Ga4La3Si4 [C2/m]
functional: r2SCAN
energy above hull (E_hull): 116 meV/atom
cohesion energy: 4.36 eV per atom
N(EF): 0.36 per eV per atom
bare Sommerfeld coefficient: 9.2 mJ/(mol K²)
density ρ: 5.68 g/cm^3